| compound | space group | theory | result |
|---|---|---|---|
| Pd$_{3}$Pt$_{6}$Sc$_{2}$Y | C2/m | PET-OMat-S (machine-learned potential) | volume of the unit cell (24 atoms) 397.0 Å³ |
| B2 AgSc | - | DFT (LDA) | volume of the unit cell (2 atoms) 37.36 Å³ |
| Hg$_{3}$BeO$_{4}$ | I$\bar{4}$2m | DFT-PBEsol | volume of the unit cell (16 atoms) 223.4 Å³ |
| germanium nitride (Ge$_{3}$N$_{4}$) | I$\bar{4}$3d | DFT-PBE | volume of the unit cell 328.0 Å³; number of atoms in the cell 28 |
| IrGe | Pnma | rev-vdW-DF2 | volume of the unit cell 126.6 Å³; number of atoms in the cell 8; volume per atom 15.82 Å³ |
| SnTaSe$_{4}$ | P$\bar{6}$m2 | r²SCAN+rVV10 | volume of the unit cell (6 atoms) 143.5 Å³ |
| Ga$_{2}$Co$_{5}$Fe | I4/mmm | r²SCAN+rVV10 | volume of the unit cell 183.4 Å³; number of formula units Z 2; volume per atom 11.46 Å³ |
| TiGe2O6 | C222 | revTPSS | volume of the unit cell (18 atoms) 319.7 Å³ |
| InSc$_{2}$N$_{3}$ | P$\bar{3}$m1 | PET-MAD-S 1.6 (machine-learned potential) | volume of the unit cell 70.17 Å³; number of formula units Z 1 |
| GaInCu$_{2}$S$_{4}$ | I$\bar{4}$2m | DFT-PBEsol | volume of the unit cell 311.2 Å³; number of formula units Z 2; volume per atom 19.45 Å³ |
| GaAl$_{4}$P$_{4}$Sb | Cm | GFN1-xTB (tight binding) | volume of the unit cell (20 atoms) 443.5 Å³; volume per atom 22.17 Å³ |
| ZrNi$_{2}$CN$_{4}$ | Pmm2 | r²SCAN+rVV10 | volume of the unit cell 1181 Å³; number of atoms in the cell 80 |